Task: estimate the SevenNet-0 (machine-learned potential) result for Sr3PbTe4 (P4/mmm).
Answer: elastic constant C44 9.98 GPa, Poisson's ratio (Hill average) 0.284, longitudinal speed of sound in a polycrystal 3.088 km/s, transverse speed of sound in a polycrystal 1.696 km/s and elastic Debye temperature 167.9 K

Q: What does MACE-MPA-0 (machine-learned potential) give for ordered Ba0.5Ca0.5NiSi (P4mm, No. 99) (remark: doubtful: it relaxed to a cell whose proportions differ from the given one's by over 8%)?
A: The elastic constant C44 is 22.08 GPa, the Poisson's ratio (Hill average) is 0.221, the longitudinal speed of sound in a polycrystal is 3.941 km/s, the transverse speed of sound in a polycrystal is 2.360 km/s and the elastic Debye temperature is 273.7 K.

Task: estimate the DFT-PBEsol result for BaSr2CoSi2O8 (P-3m1).
Answer: elastic constant C44 36.52 GPa, largest spin moment on one atom 2.567 μB, Poisson's ratio (Hill average) 0.301, longitudinal speed of sound in a polycrystal 5.780 km/s, transverse speed of sound in a polycrystal 3.085 km/s and elastic Debye temperature 437.3 K

Task: estimate the PET-OMAD-S (machine-learned potential) result for MgYAu2 (P63/mmc, No. 194).
Answer: elastic constant C44 37.58 GPa, Poisson's ratio (Hill average) 0.317, longitudinal speed of sound in a polycrystal 3.770 km/s, transverse speed of sound in a polycrystal 1.954 km/s and elastic Debye temperature 238.0 K

Task: estimate the MACE-MPA-0 (machine-learned potential) result for ordered TiCo2Ga0.5Al0.5 (P4/mmm, No. 123).
Answer: elastic constant C44 98.77 GPa, Poisson's ratio (Hill average) 0.321, longitudinal speed of sound in a polycrystal 6.117 km/s, transverse speed of sound in a polycrystal 3.139 km/s and elastic Debye temperature 452.3 K

Task: estimate the DFT-PBEsol result for Hf2CS (R3m, No. 160).
Answer: elastic constant C44 158.5 GPa, Drude plasma energy (mean over directions) 1.675 eV, Drude plasma energy (in the basal plane) 1.821 eV, Drude plasma energy (along c) 1.335 eV, resistivity times mean free path, ρλ (mean over directions) 80.68 10⁻¹⁶ Ω m² and resistivity times mean free path, ρλ (in the basal plane) 68.23 10⁻¹⁶ Ω m²

Task: estimate the PET-MAD-S 1.6 (machine-learned potential) result for KLiCdS2 (P3m1, No. 156).
Answer: elastic constant C44 21.91 GPa, Poisson's ratio (Hill average) 0.265, longitudinal speed of sound in a polycrystal 4.498 km/s, transverse speed of sound in a polycrystal 2.544 km/s and elastic Debye temperature 295.1 K

Task: estimate the EAM (force field) result for Ag8Al (I4/mmm, No. 139).
Answer: elastic constant C44 44.63 GPa, Poisson's ratio (Hill average) 0.364, longitudinal speed of sound in a polycrystal 3.804 km/s, transverse speed of sound in a polycrystal 1.758 km/s and elastic Debye temperature 229.3 K